DFT results

formula  symmetry  method  remark  result
orthorhombic SnSSe  Pccm  r²SCAN+D3(BJ)  -  cell volume 373.7 Å³; number of atoms in the cell 12; volume per atom 31.15 Å³
cubic Ba2CrOsO6  Fm-3m  r²SCAN  -  unit cell volume (Z = 4) 506.8 Å³
monoclinic Rb4Pd3Ni3S8  C2  SevenNet-0 (machine-learned potential)  -  volume of the unit cell 893.9 Å³; number of atoms in the cell 36
triclinic C24H56BiI9N4  P-1  PBEsol  doubtful: the cell isn't fully relaxed  cell volume V 1175 Å³; number of formula units Z 1
trigonal CsK2I3  P-3m1  PET-MAD-S 1.6+D3(BJ) (machine-learned potential)  -  volume of the conventional unit cell (6 atoms) 281.7 Å³; volume per atom 46.95 Å³
trigonal Sn5PbTe6  P-31m  PBEsol  -  volume of the conventional unit cell (Z = 1) 383.8 Å³
orthorhombic LiSc2TaN4  Pbca  r²SCAN  -  volume of the unit cell 711.7 Å³; number of formula units Z 8; volume per atom 11.12 Å³
CuAu-ordered GaAlAs2  P-4m2  PET-OMat-S (machine-learned potential)  -  volume of the unit cell 94.71 Å³; number of formula units Z 1; volume per atom 23.68 Å³
trigonal MoSe11F72  P-3  optB86b-vdW  -  volume of the unit cell (Z = 1) 1176 Å³
Au2TiMoO6  P4/mmm  MACE-MPA-0 (machine-learned potential)  -  unit-cell volume 124.2 Å³; number of atoms in the cell 10
Mg2Hg5STe6  Cm  HSE06  doubtful: two programs disagree under PBEsol  volume of the conventional unit cell (Z = 2) 932.9 Å³; volume per atom 33.32 Å³
tetragonal BaNiC2  P4/nmm  r²SCAN  -  volume of the unit cell (8 atoms) 168.0 Å³
monoclinic Y2MgSe4  C2/m  r²SCAN+rVV10  -  unit cell volume (14 atoms) 366.5 Å³
orthorhombic Na2Co(PO4)F  Pbcn  r²SCAN+U  -  unit cell volume (72 atoms) 837.4 Å³; volume per atom 11.63 Å³
cubic nickel (Ni)  Fm-3m  MS2  -  unit-cell volume (4 atoms) 41.80 Å³; volume per atom 10.45 Å³
monoclinic K3Ce2YS6  C2/m  r²SCAN+rVV10  -  unit-cell volume (24 atoms) 651.4 Å³
hafnium tin carbide MAX phase  P63/mmc  vdW-DF-cx  -  cell volume V (Z = 2) 136.3 Å³
V2MoTe6  P-6m2  r²SCAN+rVV10  -  unit cell volume (Z = 1) 242.0 Å³; volume per atom 26.89 Å³
orthorhombic ordered In0.25Ga0.5Al0.25Sb  Amm2  MS-B86bl  -  volume of the unit cell 495.1 Å³; number of atoms in the cell 16; volume per atom 30.94 Å³
GdCu2  Imma  HSE06  -  cell volume V 223.8 Å³; number of atoms in the cell 12
rhombohedral KAg2PCl6  R3  r²SCAN+D3(BJ)  doubtful  unit cell volume (hexagonal axes, 30 atoms) 914.1 Å³; volume per atom 30.47 Å³
tetragonal LiCa2RuO6  I4/m  PBEsol  -  unit cell volume (Z = 2) 216.7 Å³; volume per atom 10.83 Å³
trigonal HfNb2N3  P-3m1  SevenNet-l3i5 (machine-learned potential)  -  cell volume (6 atoms) 67.28 Å³; volume per atom 11.21 Å³
Ni5InTe  P4/mmm  HSE06  -  unit cell volume (Z = 1) 97.40 Å³